Calculated properties

| Crystal | Space group | System | Theory | Color coordinate b* | CIELAB chroma C*ab | Solar-weighted absorptance of a planar surface [%] | T_vis (daylight, 200 nm thick film) [%] | Hyperbolic bandwidth [eV] | Reflectivity difference ΔR between polarisations at λ = 555 nm [points] |
|---|---|---|---|---|---|---|---|---|---|
| monoclinic MoO2 | P21/c, No. 14 | wavelength: 555, thickness: 200 | DFT-PBEsol | 9 | 19 | 56 | 1 | 0.00 | 7 |
| Ca3Ni2Sn7 | Cmmm | wavelength: 555, thickness: 200 | DFT-PBEsol | -5 | 5 | 37 | 0.00 | 0.00 | 9 |